First-principles data

* LaAg2F6 (C2/m): r2SCAN meta-GGA unit cell volume 267.1 Å³, number of atoms in the cell 18
* GdSbO2Br2 (P4mm): r2SCAN+rVV10 unit cell volume 117.5 Å³, number of formula units Z 1
* Ga5Al3As8 (#38): PET-OMAD-S (machine-learned potential) cell volume 729.6 Å³, number of formula units Z 2, volume per atom 22.80 Å³
* Sn (#139): RPBE+SOC cell volume (8 atoms) 322.7 Å³
* AgGa4 (#187): DFT-LDA unit cell volume 170.0 Å³, number of atoms in the cell 10, volume per atom 17.00 Å³
* LiInPo2 (#115): r2SCAN meta-GGA volume of the unit cell 144.2 Å³, number of formula units Z 1
* ZnAg3 (Pm-3m): HSE06 hybrid DFT volume of the conventional unit cell 67.76 Å³, number of atoms in the cell 4
* Zr5W (#12): HISS unit cell volume (Z = 2) 268.2 Å³, volume per atom 22.35 Å³
* CsCl-type GdAl: r2SCAN meta-GGA unit cell volume (Z = 1) 48.00 Å³
* Na2Ti6O13 (#12): revTPSS conventional cell volume 518.7 Å³, number of formula units Z 2, volume per atom 12.35 Å³
* HfFeSn (#62): DFT (PBE) conventional cell volume (Z = 4) 216.8 Å³
* Lu2InGa2N5 (#107): DFT (PBEsol) unit cell volume 234.9 Å³, number of formula units Z 2
* Mg2CdSnSe4 (Pmm2): vdW-DF unit cell volume 252.3 Å³, number of formula units Z 1, volume per atom 31.54 Å³
* MgZn4Se3Te2 (#8): PET-MAD-S 1.6 (machine-learned potential) unit cell volume 514.3 Å³, number of atoms in the cell 20, volume per atom 25.71 Å³
* Zr6ZnBi2 (#189): r2SCAN meta-GGA unit-cell volume (Z = 1) 204.8 Å³
* Mg2C (#225): HSE06 hybrid DFT unit-cell volume (Z = 4) 158.5 Å³, volume per atom 13.21 Å³